Rb2TlZrOF5 (I4mm) | r²SCAN | energy above hull: 74 meV/atom | cohesive energy: 4.75 eV/atom | density: 4.67 g/cm³ | formation energy with spin-orbit coupling: -3.079 eV/atom
AlGaZnTe₂Se₂ (C2) | r2SCAN+rVV10 | energy above hull: 49 meV/atom | cohesive energy: 3.36 eV/atom | density: 5.04 g/cm³ | formation energy with spin-orbit coupling: -0.657 eV/atom
Yb₂P₂O₇ (C2/m) | r²SCAN | energy above hull: 122 meV/atom | cohesive energy: 5.68 eV/atom | density: 5.89 g/cm³ | formation energy with spin-orbit coupling: -2.866 eV/atom
KYbS₂O₈ (P-1) | r²SCAN | energy above hull: 0.0 meV/atom | cohesive energy: 4.78 eV/atom | density: 4.29 g/cm³ | formation energy with spin-orbit coupling: -2.166 eV/atom
P2Br4 (P-1) | r2SCAN+rVV10 | energy above hull: 17 meV/atom | cohesive energy: 2.50 eV/atom | density: 3.46 g/cm³
TcPdO₅ (P1) | r2SCAN+rVV10 | energy above hull: 104 meV/atom | cohesive energy: 4.61 eV/atom | density: 4.15 g/cm³
Na5H7S4O18 (P-1) | r²SCAN | energy above hull: 4 meV/atom | cohesive energy: 4.08 eV/atom | density: 2.43 g/cm³
silica (P2₁/c) | r²SCAN | energy above hull: 9 meV/atom | cohesive energy: 6.46 eV/atom | density: 2.36 g/cm³ [measured: SiO2 (amorphous, fused quartz glass): density = 2.2 g/cm³ (293 K); SiO2 (phase not stated): cohesive energy = 6.25 eV per atom (from heats of formation and atomization)]
RhAsS (Pca2₁) | r²SCAN | energy above hull: 0.0 meV/atom | cohesive energy: 4.50 eV/atom | density: 7.11 g/cm³ [measured: RhAsS (pyrite type, Pa-3): density = 7.22 g/cm³ (298 K, X-ray density)]
ZrBa₂Se₂S₂ (I4/mmm) | r2SCAN+rVV10 | energy above hull: 0.0 meV/atom | cohesive energy: 5.36 eV/atom | density: 4.82 g/cm³
HgCd2S3 (Cmc21) | r2SCAN+rVV10 | energy above hull: 17 meV/atom | cohesive energy: 2.69 eV/atom | density: 5.72 g/cm³ | formation energy with spin-orbit coupling: -0.590 eV/atom
CaScPu2O8 (P2) | r2SCAN+U | energy above hull: 106 meV/atom | density: 7.07 g/cm³